Q: What does rev-vdW-DF2 give for monoclinic VMo3SSe7 (Pm, No. 6)?
A: The volume of the unit cell is 239.6 Å³ and the number of atoms in the cell is 12.

Q: What does DFT-r2SCAN give for BaSn2Ge2 (I4/mmm)?
A: The unit-cell volume (Z = 2) is 286.4 Å³.